First-principles data

| Formula | Symmetry | Method | Result |
|---|---|---|---|
| alpha-iron tetraphosphide | P2_1/c | revTPSS | cell volume 423.9 Å³; number of atoms in the cell 30 |
| willemite-II silicon nitride | - | revPBE+D3(BJ) | unit cell volume 266.6 Å³; number of formula units Z 4 |
| KLi2P (potassium lithium phosphide) | Pmmn | r2SCAN meta-GGA | conventional cell volume 173.5 Å³; number of atoms in the cell 8; volume per atom 21.69 Å³ |
| SrBa2PbTe4 (strontium barium lead telluride) | P2/m | SevenNet-l3i5 (machine-learned potential) | unit cell volume (Z = 1) 323.2 Å³ |
| K2Ti2O5 (potassium dititanate) | C2/m | HSE06 hybrid DFT | cell volume V (Z = 2) 281.8 Å³ |
| double perovskite TaScBa2O6 | - | MACE-MPA-0 (machine-learned potential) | conventional cell volume 575.0 Å³; number of formula units Z 4 |
| LaRuAl3 intermetallic | P6_3/mmc | r2SCAN meta-GGA | unit cell volume 407.8 Å³; number of atoms in the cell 20; volume per atom 20.39 Å³ |
| Ge2SeS | P4/mmm | PET-OMat-S (machine-learned potential) | unit-cell volume 86.07 Å³; number of formula units Z 1 |
| AgBr3 (silver bromide) | R-3m | PET-OMAD-S (machine-learned potential) | unit cell volume (hexagonal axes, 12 atoms) 364.0 Å³ |
| Cs3SbF6 | R3 | PET-MAD-S 1.6 (machine-learned potential) | cell volume V (hexagonal axes, Z = 3) 704.6 Å³; volume per atom 23.49 Å³ |
| scheelite-type strontium tungstate | - | DFT (PBEsol) | cell volume (24 atoms) 345.8 Å³ |
| Ba2W3O10 (barium tungsten oxide) | C2/m | r2SCAN+rVV10 | volume of the unit cell (Z = 4) 801.6 Å³ |
| Ta2Nb2WC5 (tantalum niobium tungsten carbide) | R-3m | PET-OMat-S (machine-learned potential) | cell volume V (hexagonal axes, 30 atoms) 334.6 Å³ |
| TaZn2Tl intermetallic | P4/mmm | r2SCAN meta-GGA | unit-cell volume (Z = 1) 68.15 Å³ |
| chalcopyrite AgAlS2 | I-42d | PET-OMAD-S (machine-learned potential) | cell volume 331.1 Å³; number of atoms in the cell 16; volume per atom 20.69 Å³ |
| monoclinic calcium carbide-III | - | DFT (PBEsol) | unit-cell volume (12 atoms) 188.4 Å³; volume per atom 15.70 Å³ |
| Bi3GdO4Cl4 | Pmm2 | r2SCAN+rVV10 | cell volume 219.6 Å³; number of atoms in the cell 12 |
| Hf2Rh3Sn2 intermetallic | R3m | r2SCAN meta-GGA | cell volume V (hexagonal axes) 386.6 Å³; number of formula units Z 3; volume per atom 18.41 Å³ |
| Sr2Pd intermetallic | I4/mmm | r2SCAN meta-GGA | unit cell volume 208.4 Å³; number of atoms in the cell 6 |
| HfZrTi2O8 (hafnium zirconium titanium oxide) | I-4 | DFT (PBE) | unit cell volume 261.6 Å³; number of formula units Z 2 |
| Ta6Zn17 intermetallic | P-3m1 | r2SCAN meta-GGA | unit-cell volume 354.4 Å³; number of atoms in the cell 23 |
| La2Pd3 intermetallic | Cmce | r2SCAN meta-GGA | cell volume 453.6 Å³; number of formula units Z 4 |
| NbSeCl3 | P2/c | r2SCAN+rVV10 | unit cell volume (Z = 4) 495.4 Å³ |
| AlTe (aluminum monotelluride) | P6_3/mmc | r2SCAN+rVV10 | cell volume (8 atoms) 250.9 Å³; volume per atom 31.36 Å³ |